DFT results

Task: estimate the HSE12s result for LaAu2Zn2B (P4/mmm).
Answer: volume of the unit cell (6 atoms) 110.3 Å³

Task: estimate the DFT (LDA) result for GeSi2N4 (I-42d).
Answer: volume of the unit cell 282.1 Å³, number of atoms in the cell 28 and volume per atom 10.07 Å³

Q: What does DFT-r2SCAN give for Ca$_2$Mg$_3$CdP$_4$ (No. 164)?
A: The volume of the unit cell is 434.6 Å³, the number of atoms in the cell is 20 and the volume per atom is 21.73 Å³.

Task: estimate the EAM (force field) result for Ti$_2$CoCu (No. 225).
Answer: volume of the unit cell 230.8 Å³, number of atoms in the cell 16 and volume per atom 14.42 Å³